crystal & space group & functional & formation energy [eV per atom] \\
\hline
La$_{15}$Ni$_{8}$O$_{32}$ & Cm, #8 & r²SCAN+U & -2.94 \\